DFT results

FeCrO3 (R-3) (at 600 K) was studied in r²SCAN+U, where its frequency ω at which the normalized cumulative κ$_L$ of 100 nm grains reaches 50% equals 121 cm^-1 and its frequency ω at which the normalized cumulative κ$_L$ of 100 nm grains reaches 90% equals 277 cm^-1.

Ba$_6$FO$_5$ (C2/m) (at a temperature of 300 K) was studied in DFT-r2SCAN, where its frequency ω at which the normalized cumulative κ$_L$ of 100 nm grains reaches 50% equals 54 cm^-1 and its frequency ω at which the normalized cumulative κ$_L$ of 100 nm grains reaches 90% equals 123 cm^-1.

Within DFT-r2SCAN, SrRuSbO6 (P312) (at 600 K) is found to have a frequency ω at which the normalized cumulative κ$_L$ of 100 nm grains reaches 50% of 78 cm^-1 and a frequency ω at which the normalized cumulative κ$_L$ of 100 nm grains reaches 90% of 260 cm^-1.

Within DFT-r2SCAN, AlBMg$_2$O$_5$ (Pbam) (at a temperature of 300 K) is found to have a frequency ω at which the normalized cumulative κ$_L$ of 100 nm grains reaches 50% of 180 cm^-1 and a frequency ω at which the normalized cumulative κ$_L$ of 100 nm grains reaches 90% of 363 cm^-1.

Within r²SCAN+rVV10, AgPo$_2$Sc (P-3m1) (at a temperature of 300 K) is found to have a frequency ω at which the normalized cumulative κ$_L$ of 100 nm grains reaches 50% of 48 cm^-1 and a frequency ω at which the normalized cumulative κ$_L$ of 100 nm grains reaches 90% of 169 cm^-1.

Within r²SCAN+rVV10, Ba5Te4Se (Immm) (at 600 K) is found to have a frequency ω at which the normalized cumulative κ$_L$ of 100 nm grains reaches 50% of 48 cm^-1 and a frequency ω at which the normalized cumulative κ$_L$ of 100 nm grains reaches 90% of 85 cm^-1.

Within DFT-r2SCAN, ZnIr2Se4 (Fd-3m) (at 300 K) is found to have a frequency ω at which the normalized cumulative κ$_L$ of 100 nm grains reaches 50% of 60 cm^-1 and a frequency ω at which the normalized cumulative κ$_L$ of 100 nm grains reaches 90% of 151 cm^-1.

Within DFT-r2SCAN, AsBaCdF (P4/nmm) (at a temperature of 300 K) is found to have a frequency ω at which the normalized cumulative κ$_L$ of 100 nm grains reaches 50% of 50 cm^-1 and a frequency ω at which the normalized cumulative κ$_L$ of 100 nm grains reaches 90% of 124 cm^-1.

spodiosite-type AsCa$_2$ClO$_4$ (at a temperature of 600 K) was studied in DFT-r2SCAN, where its frequency ω at which the normalized cumulative κ$_L$ of 100 nm grains reaches 50% equals 78 cm^-1 and its frequency ω at which the normalized cumulative κ$_L$ of 100 nm grains reaches 90% equals 299 cm^-1.

O$_4$RhScZn (Imma) (at a temperature of 600 K) was studied in DFT-r2SCAN, where its frequency ω at which the normalized cumulative κ$_L$ of 100 nm grains reaches 50% equals 90 cm^-1 and its frequency ω at which the normalized cumulative κ$_L$ of 100 nm grains reaches 90% equals 271 cm^-1.

MgNiO$_2$ (P4/mmm) (at a temperature of 300 K) was studied in r²SCAN+U, where its frequency ω at which the normalized cumulative κ$_L$ of 100 nm grains reaches 50% equals 200 cm^-1 and its frequency ω at which the normalized cumulative κ$_L$ of 100 nm grains reaches 90% equals 396 cm^-1.

Br$_6$Ca$_2$Sn (P-31m) (at a temperature of 300 K) was studied in r²SCAN+rVV10, where its frequency ω at which the normalized cumulative κ$_L$ of 100 nm grains reaches 50% equals 36 cm^-1 and its frequency ω at which the normalized cumulative κ$_L$ of 100 nm grains reaches 90% equals 86 cm^-1.

NiO$_{10}$P$_2$V$_2$ (P2$_1$/c) (at a temperature of 300 K) was studied in r²SCAN+U, where its frequency ω at which the normalized cumulative κ$_L$ of 100 nm grains reaches 50% equals 85 cm^-1 and its frequency ω at which the normalized cumulative κ$_L$ of 100 nm grains reaches 90% equals 287 cm^-1.

Within r²SCAN+U, O$_7$Si$_2$TiY (C2) (at a temperature of 300 K) is found to have a frequency ω at which the normalized cumulative κ$_L$ of 100 nm grains reaches 50% of 96 cm^-1 and a frequency ω at which the normalized cumulative κ$_L$ of 100 nm grains reaches 90% of 306 cm^-1.

Within r²SCAN+U, ilmenite-type CoO$_3$Ti (at a temperature of 600 K) is found to have a frequency ω at which the normalized cumulative κ$_L$ of 100 nm grains reaches 50% of 99 cm^-1 and a frequency ω at which the normalized cumulative κ$_L$ of 100 nm grains reaches 90% of 281 cm^-1.

Within r²SCAN+rVV10, PtRb$_2$S$_2$ (Immm) (at a temperature of 600 K) is found to have a frequency ω at which the normalized cumulative κ$_L$ of 100 nm grains reaches 50% of 54 cm^-1 and a frequency ω at which the normalized cumulative κ$_L$ of 100 nm grains reaches 90% of 147 cm^-1.